Crystal  Space group  Theory  Result
Li4Pd2TlGe  P-4m2  r²SCAN  ΔE$_{hull}$ 0.0 meV atom⁻¹; energy of cohesion 3.03 eV/atom; DOS(E$_F$) 0.34 per eV per atom; band value of the electronic specific heat coefficient 6.40 mJ/(mol K²); crystal density 7.12 g/cm³; E$_{form}$ (SOC) -0.482 eV/atom
Ca2CoWO6  P21/c  r2SCAN+U  Cv (T = 50 K) 26 J/(mol K); Cv (T = 100 K) 82 J/(mol K); Cv (T = 200 K) 158 J/(mol K); Cv (T = 298 K) 195 J/(mol K); Cv (T = 600 K) 233 J/(mol K); Cv (T = 1000 K) 243 J/(mol K)
HfS$_2$  Fd$\bar{3}$m  PET-OMAD-S (machine-learned potential)  min. optical phonon freq. at Γ (imag. as negative) 48.40 cm^-1; directionally averaged linear coefficient of thermal expansion (CTE) at 300 K 6.861 10⁻⁶/K; Grüneisen coefficient at a temperature of 300 K 0.540; isobaric heat capacity at 300 K 68.40 J/(mol K); 298.15 K entropy 92.28 J/(mol K)
Zr$_2$PdAu$_3$  P4mm  PBEsol+DMFT  Sommerfeld parameter γ 5.580 mJ/(mol K²)
K$_3$PaPu$_2$Se$_6$  C2/m  r2SCAN+rVV10  ΔE$_{hull}$ 0.0 meV atom⁻¹; energy of cohesion 4.54 eV/atom; DOS(E$_F$) 0.77 per eV per atom; band value of the electronic specific heat coefficient 21.7 mJ/(mol K²); crystal density 6.02 g/cm³; E$_{form}$ (SOC) -1.758 eV/atom
Zr$_5$Sn$_3$P  P6$_3$/mcm  r²SCAN  vibrational entropy S$_{vib}$ at T = 50 K 26.1 J/(mol K); vibrational entropy S$_{vib}$ at T = 100 K 98.1 J/(mol K); vibrational entropy S$_{vib}$ at T = 200 K 218.7 J/(mol K); vibrational entropy S$_{vib}$ at T = 298 K 299.7 J/(mol K); vibrational entropy S$_{vib}$ at T = 600 K 451.8 J/(mol K); vibrational entropy S$_{vib}$ at T = 1000 K 565.2 J/(mol K)
CaFeSn$_2$O$_6$  P4$_2$/nmc  r2SCAN+U  Cv (T = 50 K) 27 J/(mol K); Cv (T = 100 K) 81 J/(mol K); Cv (T = 200 K) 157 J/(mol K); Cv (T = 298 K) 195 J/(mol K); Cv (T = 600 K) 233 J/(mol K); Cv (T = 1000 K) 243 J/(mol K)
ZrNH  F$\bar{4}$3m  GGA-PBEsol  min. optical phonon freq. at Γ (imag. as negative) 353.8 cm^-1; directionally averaged linear coefficient of thermal expansion (CTE) at 300 K 6.270 10⁻⁶/K; Grüneisen coefficient at a temperature of 300 K 1.669; isobaric heat capacity at 300 K 43.02 J/(mol K); 298.15 K entropy 40.29 J/(mol K)